{"compound": "IrN2", "space_group": "P21/c", "method": "HSE06", "volume of the unit cell (Z = 4) [Å³]": 107.7}
{"compound": "NaMg4Sc", "space_group": "F-43m", "method": "PBEsol", "volume of the unit cell (24 atoms) [Å³]": 592.4}
{"compound": "Hf2IrRh", "space_group": "Fm-3m", "method": "r²SCAN+D3(BJ)-ATM", "volume of the unit cell (Z = 4) [Å³]": 275.0}
{"compound": "ThUO2N2", "space_group": "R-3m", "method": "r2SCAN", "volume of the unit cell (hexagonal axes, 18 atoms) [Å³]": 245.3}
{"compound": "Co3Zn", "space_group": "Imm2", "method": "MACE-MPA-0 (machine-learned potential)", "volume of the unit cell [Å³]": 92.86, "number of atoms in the cell": 8}
{"compound": "AgSb3S6", "space_group": "C2/m", "method": "PET-OMAD-S (machine-learned potential)", "volume of the unit cell [Å³]": 446.7, "number of atoms in the cell": 20}
{"compound": "In2GaNSb2", "space_group": "P3m1", "method": "LDA", "volume of the unit cell [Å³]": 300.0, "number of formula units Z": 2, "volume per atom [Å³]": 25.00}
{"compound": "InGa2AlO6", "space_group": "R3", "method": "r2SCAN", "volume of the unit cell (hexagonal axes) [Å³]": 303.8, "number of formula units Z": 3}
{"compound": "rock salt YSb", "method": "SevenNet-0 (machine-learned potential)", "volume of the unit cell (Z = 4) [Å³]": 240.5}
{"compound": "La2Fe3Sn5", "space_group": "C2/m", "method": "r2SCAN", "volume of the unit cell (40 atoms) [Å³]": 910.8}
{"compound": "Al6SbAs5", "space_group": "P3m1", "method": "PBEsol", "volume of the unit cell [Å³]": 287.2, "number of atoms in the cell": 12}
{"compound": "SiGe3O8", "space_group": "P21212", "method": "HSE06", "volume of the unit cell [Å³]": 371.0, "number of formula units Z": 2}
{"compound": "HgGaF5", "space_group": "Immm", "method": "PBEsol", "volume of the unit cell (14 atoms) [Å³]": 209.4}
{"compound": "Ti2Te", "space_group": "P4/nmm", "method": "r²SCAN+rVV10", "volume of the unit cell [Å³]": 128.9, "number of formula units Z": 2}
{"compound": "Al2P4N3As3", "space_group": "Amm2", "method": "BEEF-vdW", "volume of the unit cell [Å³]": 446.8, "number of atoms in the cell": 24}
{"compound": "Zn8SO7", "space_group": "P3m1", "method": "r2SCAN", "volume of the unit cell (16 atoms) [Å³]": 201.7}
{"compound": "HfPtSe2Te2", "space_group": "P2/m", "method": "MACE-MPA-0 (machine-learned potential)", "volume of the unit cell (6 atoms) [Å³]": 166.2}
{"compound": "LiHfSnP3", "space_group": "P-3m1", "method": "r²SCAN+rVV10", "volume of the unit cell [Å³]": 253.1, "number of formula units Z": 2}
{"compound": "Nb2PdTe6", "space_group": "C2/m", "method": "vdW-DF-cx", "volume of the unit cell [Å³]": 468.7, "number of formula units Z": 2, "volume per atom [Å³]": 26.04}
{"compound": "FeB-type HfB", "space_group": "Pnma", "method": "r²SCAN+rVV10", "volume of the unit cell [Å³]": 102.6, "number of atoms in the cell": 8}
{"compound": "Hf4Si3GeS4", "space_group": "I-42m", "method": "r²SCAN+rVV10", "volume of the unit cell [Å³]": 399.8, "number of formula units Z": 2}
{"compound": "FeB-type ZrGe", "method": "r2SCAN", "volume of the unit cell [Å³]": 150.4, "number of atoms in the cell": 8}
{"compound": "RuPtNi2Si4", "space_group": "Pm", "method": "PBEsol", "volume of the unit cell (8 atoms) [Å³]": 104.3}
{"compound": "LuSc2AlN4", "space_group": "I-4m2", "method": "PBE", "volume of the unit cell [Å³]": 183.6, "number of formula units Z": 2}